Calculated properties

[r2SCAN+rVV10] monoclinic Tl2Cu2ThTe4 [C2/m, no. 12]: energy spacing of the two uppermost valence bands = 0.19 eV
[r²SCAN] orthorhombic BaCaZnO3 [Cmcm, no. 63]: Ba 5p PDOS per atom integrated over occupied states = 5.9, normalized first moment of the occupied Ba 5p projected density of states about the VBM = -11.14 eV, Zn 3d PDOS per atom integrated over occupied states = 9.9, normalized first moment of the occupied Zn 3d projected density of states about the VBM = -5.15 eV, O 2p PDOS per atom integrated over occupied states = 5.4, normalized first moment of the occupied O 2p projected density of states about the VBM = -1.43 eV
[revTPSS] cubic ytterbium hexaboride [Pm-3m, no. 221]: ΔHf = -0.43 eV atom⁻¹
[r2SCAN shifted to the HSE06 gap] monoclinic K2MgNp3O12 [C2/m, no. 12]: refractive index extrapolated to infinite wavelength = 1.95, electronic dielectric constant = 3.80, optical constant n at 589 nm = 2.02, double refraction at long wavelengths = 0.082, birefringence at 589 nm = 0.124, νd = 17
[r²SCAN] tetragonal Y2RhAu3Ga4 [P-4m2, no. 115]: free-carrier plasma energy without interband screening = 4.53 eV, minimum Drude plasma frequency over polarization directions = 4.38 eV, lowest plasmon energy = 13.92 eV, plasmonic quality factor −ε1/ε2 at 633 nm = 0.18, absorptance averaged over the solar spectrum in the opaque limit = 40 %, T_lum (film thickness 10 nm) = 29 %
[r2SCAN+rVV10] trigonal FrCu3S2 [P-3m1, no. 164]: ΔHf = -0.56 eV atom⁻¹
[r²SCAN] cubic MgWRu2 [Fm-3m, no. 225]: atomic volume = 14.5 Å³ per atom
[r²SCAN] tetragonal Nb2Zn [P4_2/mnm, no. 136]: free-carrier plasma energy without interband screening = 2.54 eV, minimum Drude plasma frequency over polarization directions = 2.31 eV, lowest plasmon energy = 18.30 eV, plasmonic quality factor −ε1/ε2 at 633 nm = 0.38, absorptance averaged over the solar spectrum in the opaque limit = 34 %, T_lum (film thickness 10 nm) = 19 %
[HSE06] m-hafnium oxide, nitrogen at an interstitial site (remark: N_i can rearrange into a lower defect): metastable (−/2−) charge transition level above the VBM = 4.48 eV, metastable (−/2−) charge transition level below the CBM = 1.21 eV
[r²SCAN] rhombohedral Ca3Ni6PtC2 [R-3m, no. 166]: DOS at the Fermi level (SOC included) = 0.29 per eV per atom, E_coh with spin-orbit coupling = 4.81 eV atom⁻¹
[r²SCAN] orthorhombic Y6Ag5Zn [Cmmm, no. 65]: electric field gradient (EFG) Vzz at zinc nuclei = 0.48 ×10²¹ V/m², EFG asymmetry parameter η at the Zn site = 0.98, magnitude of the Zn quadrupole coupling constant = 1.42 MHz, highest nuclear quadrupole resonance frequency of zinc = 0.377 MHz
[HSE06] NaLa(SO4)2·H2O [P3121]: calculated energy band gap = 7.74 eV